First-principles data

Crystal & Symmetry & System & Theory & Remark & Result & observed \\
\hline
TaN (tantalum(III) nitride) & P$\bar{6}$2m & - & DFT-PBEsol & - & unscreened plasma energy averaged over polarisation directions 3.254 eV; in-plane Drude plasma frequency 3.248 eV; bare c-axis plasma frequency ω$_{p}$,c 3.265 eV; product of resistivity and electron mean free path, averaged over directions 34.52 10⁻¹⁶ Ω m²; product of resistivity and electron mean free path in the ab plane 33.56 10⁻¹⁶ Ω m²; ρ × λ parallel to the c axis 36.64 10⁻¹⁶ Ω m² & - \\
fcc rhenium & - & - & DFT-r2SCAN & - & unscreened plasma energy averaged over polarisation directions 9.614 eV; product of resistivity and electron mean free path, averaged over directions 4.678 10⁻¹⁶ Ω m²; VRH Poisson's ratio 0.281; longitudinal acoustic velocity (polycrystalline average) 5.586 km/s; speed of sound (shear waves, polycrystal) 3.082 km/s; θ$_{D}$^el 417.0 K & Re (P63/mmc): Poisson's ratio = 0.293, longitudinal speed of sound = 5.36 km/s (298 K); Re (hcp, P63/mmc): transverse speed of sound = 2930 m/s; Re (phase not stated): Debye temperature = 430 K (calorimetric, from low-temperature heat capacity) \\
B2 PdCu & Pm-3m & - & DFT-PBE & - & unscreened plasma energy averaged over polarisation directions 5.701 eV; product of resistivity and electron mean free path, averaged over directions 9.674 10⁻¹⁶ Ω m²; VRH Poisson's ratio 0.365 & - \\
VC$_{2}$ & P6/mmm & using the VB$_{2}$ cell parameters & DFT-r2SCAN & doubtful & unscreened plasma energy averaged over polarisation directions 8.621 eV; in-plane Drude plasma frequency 8.677 eV; bare c-axis plasma frequency ω$_{p}$,c 8.509 eV; product of resistivity and electron mean free path, averaged over directions 4.036 10⁻¹⁶ Ω m²; product of resistivity and electron mean free path in the ab plane 3.918 10⁻¹⁶ Ω m²; ρ × λ parallel to the c axis 4.296 10⁻¹⁶ Ω m² & - \\
CoAl (cobalt monoaluminide) & P4/mmm & using the TaAl cell parameters & DFT-r2SCAN & doubtful & unscreened plasma energy averaged over polarisation directions 5.531 eV; in-plane Drude plasma frequency 5.589 eV; bare c-axis plasma frequency ω$_{p}$,c 5.413 eV; product of resistivity and electron mean free path, averaged over directions 13.80 10⁻¹⁶ Ω m²; product of resistivity and electron mean free path in the ab plane 13.19 10⁻¹⁶ Ω m²; ρ × λ parallel to the c axis 15.22 10⁻¹⁶ Ω m² & - \\
CsCl-type IrAl & - & - & DFT-PBEsol & - & unscreened plasma energy averaged over polarisation directions 4.402 eV; product of resistivity and electron mean free path, averaged over directions 22.76 10⁻¹⁶ Ω m² & - \\
VNbC & P3m1 & - & DFT-PBEsol & doubtful & unscreened plasma energy averaged over polarisation directions 2.814 eV; bare c-axis plasma frequency ω$_{p}$,c 2.916 eV; ρ × λ parallel to the c axis 18.04 10⁻¹⁶ Ω m² & - \\